Simulation summary

## Au$_{8}$Sn in Immm
r2SCAN meta-GGA results
V$_{zz}$(Sn): -0.86 ×10²¹ V/m²
Sn-site field-gradient asymmetry parameter: 0.55

## MnPtTeO6 in P-31c
r2SCAN+U results
V$_{zz}$(Mn): -0.80 ×10²¹ V/m²
Mn-site field-gradient asymmetry parameter: 0.00
Mn NQCC (absolute value): 6.35 MHz
highest ν$_{NQR}$(Mn): 1.91 MHz
V$_{zz}$(Te): 7.28 ×10²¹ V/m²
Te-site field-gradient asymmetry parameter: 0.00

## MnFeN$_{2}$ in R3m
r2SCAN meta-GGA results
V$_{zz}$(Mn): 1.55 ×10²¹ V/m²
Mn-site field-gradient asymmetry parameter: 0.14
Mn NQCC (absolute value): 12.4 MHz
highest ν$_{NQR}$(Mn): 3.70 MHz
V$_{zz}$(Fe): 0.89 ×10²¹ V/m²
Fe-site field-gradient asymmetry parameter: 0.04

## Ce$_{2}$NCl$_{2}$F in Ibam
r2SCAN+U results
V$_{zz}$(N): 0.67 ×10²¹ V/m²
N-site field-gradient asymmetry parameter: 0.68
N NQCC (absolute value): 0.333 MHz
highest ν$_{NQR}$(N): 0.306 MHz
V$_{zz}$(Cl): -0.95 ×10²¹ V/m²
Cl-site field-gradient asymmetry parameter: 0.98

## AgScTe$_{3}$ in P2$_{1}$/m
r2SCAN+rVV10 results
V$_{zz}$(Ag): 5.79 ×10²¹ V/m²
Ag-site field-gradient asymmetry parameter: 0.18
V$_{zz}$(Sc): 0.69 ×10²¹ V/m²
Sc-site field-gradient asymmetry parameter: 0.59
Sc NQCC (absolute value): 3.68 MHz
highest ν$_{NQR}$(Sc): 0.760 MHz

## AgInTeSe in I2$_{1}$2$_{1}$2$_{1}$
r2SCAN+rVV10 results
V$_{zz}$(Ag): -2.29 ×10²¹ V/m²
Ag-site field-gradient asymmetry parameter: 0.56
V$_{zz}$(In): -1.26 ×10²¹ V/m²
In-site field-gradient asymmetry parameter: 0.87
In NQCC (absolute value): 23.5 MHz
highest ν$_{NQR}$(In): 3.67 MHz

## Ag$_{3}$SeF$_{2}$ in Immm
r2SCAN meta-GGA results
V$_{zz}$(Se): -17.1 ×10²¹ V/m²
Se-site field-gradient asymmetry parameter: 0.79
V$_{zz}$(F): -2.98 ×10²¹ V/m²
F-site field-gradient asymmetry parameter: 0.49

## Sr$_{3}$Rh$_{4}$Sn$_{4}$ in I$\bar{4}$3m
r2SCAN meta-GGA results
V$_{zz}$(Sn): -17.1 ×10²¹ V/m²
Sn-site field-gradient asymmetry parameter: 0.00

## AgCu$_{2}$GeSe$_{4}$ in I$\bar{4}$2m
r2SCAN meta-GGA results
V$_{zz}$(Ag): 3.93 ×10²¹ V/m²
Ag-site field-gradient asymmetry parameter: 0.00
V$_{zz}$(Cu): -0.43 ×10²¹ V/m²
Cu-site field-gradient asymmetry parameter: 0.00
Cu NQCC (absolute value): 2.29 MHz
highest ν$_{NQR}$(Cu): 1.14 MHz

## BaAl$_{4}$Se$_{7}$ in Pc
r2SCAN+rVV10 results
V$_{zz}$(Ba): -3.93 ×10²¹ V/m²
Ba-site field-gradient asymmetry parameter: 0.88
Ba NQCC (absolute value): 22.5 MHz
highest ν$_{NQR}$(Ba): 12.6 MHz

## Ba2Bi2CuZnF14 in C2/c
r2SCAN+U results
V$_{zz}$(Ba): 7.30 ×10²¹ V/m²
Ba-site field-gradient asymmetry parameter: 0.24
Ba NQCC (absolute value): 41.7 MHz
highest ν$_{NQR}$(Ba): 21.0 MHz
V$_{zz}$(Bi): -17.3 ×10²¹ V/m²
Bi-site field-gradient asymmetry parameter: 0.61

## K$_{2}$SrUSe$_{4}$ in P2/m
r2SCAN+rVV10 results
V$_{zz}$(Sr): 2.71 ×10²¹ V/m²
Sr-site field-gradient asymmetry parameter: 0.76
Sr NQCC (absolute value): 20.0 MHz
highest ν$_{NQR}$(Sr): 3.17 MHz

## LiTi$_{2}$CoIr$_{2}$Al$_{2}$ in P$\bar{4}$m2
r2SCAN meta-GGA results
V$_{zz}$(Li): 0.00 ×10²¹ V/m²
V$_{zz}$(Ti): -1.59 ×10²¹ V/m²
Ti-site field-gradient asymmetry parameter: 0.98
Ti NQCC (absolute value): 9.48 MHz
highest ν$_{NQR}$(Ti): 1.82 MHz
V$_{zz}$(Co): 0.07 ×10²¹ V/m²

## Hf$_{2}$Zr$_{3}$Fe$_{2}$ in C2/m
r2SCAN meta-GGA results
V$_{zz}$(Hf): -8.83 ×10²¹ V/m²
Hf-site field-gradient asymmetry parameter: 0.68
Hf NQCC (absolute value): 719 MHz
highest ν$_{NQR}$(Hf): 147 MHz
V$_{zz}$(Fe): -3.28 ×10²¹ V/m²
Fe-site field-gradient asymmetry parameter: 0.77

## KCuCdS$_{2}$ in P2/c
r2SCAN+rVV10 results
V$_{zz}$(K): 1.04 ×10²¹ V/m²
K-site field-gradient asymmetry parameter: 0.17
K NQCC (absolute value): 1.52 MHz
highest ν$_{NQR}$(K): 0.764 MHz
V$_{zz}$(Cu): -11.3 ×10²¹ V/m²
Cu-site field-gradient asymmetry parameter: 0.12

## SrNi2AsN in Cmcm
r2SCAN meta-GGA results
V$_{zz}$(N): -1.04 ×10²¹ V/m²
N-site field-gradient asymmetry parameter: 0.81
N NQCC (absolute value): 0.514 MHz
highest ν$_{NQR}$(N): 0.490 MHz

## Ti$_{4}$AuC$_{2}$ in Cmcm
r2SCAN meta-GGA results
V$_{zz}$(C): -0.22 ×10²¹ V/m²
C-site field-gradient asymmetry parameter: 0.29

## Mn2TiSnO6 in R3
r2SCAN+U results
V$_{zz}$(Ti): 0.93 ×10²¹ V/m²
Ti-site field-gradient asymmetry parameter: 0.00
Ti NQCC (absolute value): 5.54 MHz
highest ν$_{NQR}$(Ti): 1.19 MHz
V$_{zz}$(Sn): 2.57 ×10²¹ V/m²
Sn-site field-gradient asymmetry parameter: 0.00

## ScGe in Cmcm
r2SCAN meta-GGA results
V$_{zz}$(Ge): -9.97 ×10²¹ V/m²
Ge-site field-gradient asymmetry parameter: 0.29
Ge NQCC (absolute value): 47.3 MHz
highest ν$_{NQR}$(Ge): 7.82 MHz

## TiRhPt$_{3}$ in C2/m
r2SCAN meta-GGA results
V$_{zz}$(Ti): -1.05 ×10²¹ V/m²
Ti-site field-gradient asymmetry parameter: 0.96
Ti NQCC (absolute value): 6.29 MHz
highest ν$_{NQR}$(Ti): 1.21 MHz
V$_{zz}$(Rh): -3.57 ×10²¹ V/m²

## Sc2Mn3Ru in C2/m
r2SCAN meta-GGA results
V$_{zz}$(Sc): -0.80 ×10²¹ V/m²
Sc-site field-gradient asymmetry parameter: 0.03
Sc NQCC (absolute value): 4.26 MHz
highest ν$_{NQR}$(Sc): 0.912 MHz
V$_{zz}$(Ru): -5.86 ×10²¹ V/m²
Ru-site field-gradient asymmetry parameter: 0.79

## Zr2Ta3Rh in P63/mmc
r2SCAN meta-GGA results
V$_{zz}$(Zr): -4.83 ×10²¹ V/m²
Zr-site field-gradient asymmetry parameter: 0.00
Zr NQCC (absolute value): 20.6 MHz
highest ν$_{NQR}$(Zr): 6.17 MHz
V$_{zz}$(Ta): -7.34 ×10²¹ V/m²
Ta-site field-gradient asymmetry parameter: 0.81

## LaSc$_{2}$Se$_{4}$ in Cmcm
r2SCAN meta-GGA results
V$_{zz}$(La): 11.3 ×10²¹ V/m²
La-site field-gradient asymmetry parameter: 0.79
La NQCC (absolute value): 56.5 MHz
highest ν$_{NQR}$(La): 11.3 MHz
V$_{zz}$(Sc): -0.71 ×10²¹ V/m²
Sc-site field-gradient asymmetry parameter: 0.11

## NaPbMnBr$_{5}$ in C2/c
r2SCAN+U+rVV10 results
V$_{zz}$(Mn): 1.09 ×10²¹ V/m²
Mn-site field-gradient asymmetry parameter: 0.41
Mn NQCC (absolute value): 8.69 MHz
highest ν$_{NQR}$(Mn): 2.53 MHz